Calculated properties

PBE+D3(BJ) run on WSSe in R3m, No. 160 finished: volume of the conventional unit cell (hexagonal axes) = 167.2 Å³, number of atoms in the cell = 9
MACE-MPA-0 (machine-learned potential) run on CsCrO2 in Fd-3m finished: cell volume (32 atoms) = 664.7 Å³